formula & space group & functional & result \\
\hline
Ir1 Sn2 & Fm3̄m & HSE & unit-cell volume (Z = 4) 255.4 Å³; volume per atom 21.28 Å³ \\
half-Heusler HoNiSb & - & r²SCAN+rVV10 & unit-cell volume 245.3 Å³; number of atoms in the cell 12; volume per atom 20.44 Å³ \\
Pb1 Si2 & C2/m & GGA-PBE & unit-cell volume 317.9 Å³; number of atoms in the cell 12 \\
Ca1 Mg1 O16 P4 Sn2 & C2/m & r²SCAN & unit-cell volume (Z = 2) 579.6 Å³ \\